- Al2O8Si2Sn in No. 15, temperature: 300: DFT (r2SCAN) fractional four-phonon contribution to the inverse lifetime of heat-carrying phonons at room temperature from Boltzmann transport theory at the r2SCAN level 15.8 %, phonon mean free path at which the normalized cumulative κL reaches 0.5 (BTE with r2SCAN, T = 300 K) 14.9 nm
- Sb4SeTe2 in No. 166, temperature: 300: r2SCAN+rVV10 fractional four-phonon contribution to the inverse lifetime of heat-carrying phonons at room temperature from Boltzmann transport theory at the r2SCAN level 17.4 %, phonon mean free path at which the normalized cumulative κL reaches 0.5 (BTE with r2SCAN, T = 300 K) 9.1 nm
- CoS (cobalt(II) sulfide) in No. 186, temperature: 300: DFT (r2SCAN) fractional four-phonon contribution to the inverse lifetime of heat-carrying phonons at room temperature from Boltzmann transport theory at the r2SCAN level 20.0 %, phonon mean free path at which the normalized cumulative κL reaches 0.5 (BTE with r2SCAN, T = 300 K) 217.4 nm
- GeMnO4 in No. 65, temperature: 300: DFT (r2SCAN) fractional four-phonon contribution to the inverse lifetime of heat-carrying phonons at room temperature from Boltzmann transport theory at the r2SCAN level 3.6 %, phonon mean free path at which the normalized cumulative κL reaches 0.5 (BTE with r2SCAN, T = 300 K) 72.7 nm, phonon thermal conductivity divided by linear expansion coefficient at room temperature from r2SCAN 8.89 MW/m